Computed values

HSE06 hybrid DFT gives delafossite LuAgO2 a unit cell volume (hexagonal axes) of 191.4 Å³ and a number of atoms in the cell of 12.